Simulation summary

[HSE] BiBa₄AsO₈ [Cmmm, no. 65]: longest Bi–neighbour distance in the first coordination sphere = 2.306 angstrom